crystal; symmetry; system; functional; result
SrNi2TeO6; R3; temp. 600 K; r2SCAN+U; "median free path (heat carriers) 21 nm; median speed (heat carriers) 3.2 km/s; median lifetime (heat carriers) 5.4 ps"
Ba2Ca4Rh; I4/mmm; -; r2SCAN meta-GGA; formation energy -0.10 eV/atom
C4H12Cl4S2Sn; P21/c; -; r2SCAN+rVV10; "mean Bader basin volume (Sn) 13.3 Å³; mean Bader basin volume (C) 10.5 Å³; mean Bader basin volume (H) 6.1 Å³; mean Bader basin volume (S) 22.2 Å³; mean Bader basin volume (Cl) 32.1 Å³"
BaMgAg2In; I-4m2; (100) surface, 9.0 Å film; r2SCAN meta-GGA; "mean distance to the nearest neighbour 2.939 Å; distance between the film's outermost nuclei 6.853 Å; shortest distance between two atoms 2.762 Å"